Calculated properties

r2SCAN+rVV10 run on CaNb3O6 (Immm, no. 71) finished: bulk modulus K = 191 GPa
r2SCAN meta-GGA run on NdAg2Si2 (I4/mmm), (110) surface finished: surface energy γ = 1.34 J/m2